Calculated properties

| compound | space group | theory | result |
|---|---|---|---|
| Sr2TaWO6 | Fm-3m | r²SCAN+U | magnitude of e²qQ/h at the O site 1.41 MHz; max. NQR freq. (O) 0.422 MHz |
| CuPd₂Ti | #139 | r2SCAN | magnitude of e²qQ/h at the Pd site 54.1 MHz; max. NQR freq. (Pd) 16.2 MHz; zz component of the Cu electric-field-gradient tensor in its principal axis system -4.53 ×10²¹ V/m²; asymmetry parameter of the electric field gradient at Cu 0.00; magnitude of e²qQ/h at the Cu site 24.1 MHz; max. NQR freq. (Cu) 12.0 MHz |
| RuScP | #62 | r2SCAN | magnitude of e²qQ/h at the Ru site 65.3 MHz; max. NQR freq. (Ru) 19.3 MHz; zz component of the P electric-field-gradient tensor in its principal axis system 1.21 ×10²¹ V/m²; asymmetry parameter of the electric field gradient at P 0.18 |
| La2Pt4Al3Ge | P-4m2 | r2SCAN | magnitude of e²qQ/h at the Ge site 18.3 MHz; max. NQR freq. (Ge) 3.05 MHz |
| AlGaAu₂Ca | #119 | r2SCAN | magnitude of e²qQ/h at the Ga site 5.04 MHz; max. NQR freq. (Ga) 2.52 MHz; zz component of the Al electric-field-gradient tensor in its principal axis system -0.94 ×10²¹ V/m²; asymmetry parameter of the electric field gradient at Al 0.00; magnitude of e²qQ/h at the Al site 3.34 MHz; max. NQR freq. (Al) 1.00 MHz |
| SrBO2(OH) | P21/c | r2SCAN | magnitude of e²qQ/h at the H site 0.147 MHz; max. NQR freq. (H) 0.115 MHz; zz component of the B electric-field-gradient tensor in its principal axis system 2.60 ×10²¹ V/m²; asymmetry parameter of the electric field gradient at B 0.49; magnitude of e²qQ/h at the B site 2.55 MHz; max. NQR freq. (B) 1.33 MHz |
| HgSbAs | R3m | r²SCAN+rVV10 | magnitude of e²qQ/h at the As site 15.9 MHz; max. NQR freq. (As) 7.97 MHz |
| InSmBa₃S₆ | #167 | r²SCAN+rVV10 | magnitude of e²qQ/h at the In site 30.2 MHz; max. NQR freq. (In) 5.04 MHz; zz component of the S electric-field-gradient tensor in its principal axis system 4.77 ×10²¹ V/m²; asymmetry parameter of the electric field gradient at S 0.21; magnitude of e²qQ/h at the S site 8.01 MHz; max. NQR freq. (S) 4.03 MHz |
| HgC₄N₂H₄Cl₂ | #12 | r²SCAN+rVV10 | magnitude of e²qQ/h at the Cl site 16.1 MHz; max. NQR freq. (Cl) 8.08 MHz |
| NaBiMoO₈S | #82 | r2SCAN | magnitude of e²qQ/h at the Bi site 219 MHz; max. NQR freq. (Bi) 36.4 MHz; zz component of the Mo electric-field-gradient tensor in its principal axis system 5.14 ×10²¹ V/m²; asymmetry parameter of the electric field gradient at Mo 0.00; magnitude of e²qQ/h at the Mo site 2.73 MHz; max. NQR freq. (Mo) 0.820 MHz |
| PdMg₂La | #63 | r2SCAN | magnitude of e²qQ/h at the Mg site 2.98 MHz; max. NQR freq. (Mg) 0.853 MHz |
| CdCaK₂Sb₂ | #115 | r²SCAN+rVV10 | magnitude of e²qQ/h at the Ca site 0.112 MHz; max. NQR freq. (Ca) 0.024 MHz; zz component of the Cd electric-field-gradient tensor in its principal axis system 2.93 ×10²¹ V/m²; asymmetry parameter of the electric field gradient at Cd 0.00; zz component of the Sb electric-field-gradient tensor in its principal axis system -26.2 ×10²¹ V/m²; asymmetry parameter of the electric field gradient at Sb 0.69 |
| ScMg2Ag2 | Cmmm | r2SCAN | magnitude of e²qQ/h at the Mg site 1.97 MHz; max. NQR freq. (Mg) 0.555 MHz; zz component of the Ag electric-field-gradient tensor in its principal axis system -1.58 ×10²¹ V/m²; asymmetry parameter of the electric field gradient at Ag 0.58 |
| LaZr2Co9 | R-3m | r2SCAN | magnitude of e²qQ/h at the Zr site 13.2 MHz; max. NQR freq. (Zr) 3.95 MHz |
| GaSr₄P₄ | #137 | r²SCAN+rVV10 | magnitude of e²qQ/h at the Ga site 3.81 MHz; max. NQR freq. (Ga) 1.90 MHz; zz component of the P electric-field-gradient tensor in its principal axis system 5.15 ×10²¹ V/m²; asymmetry parameter of the electric field gradient at P 0.26 |
| EuPtGe | P213 | r2SCAN | magnitude of e²qQ/h at the Ge site 39.8 MHz; max. NQR freq. (Ge) 6.64 MHz |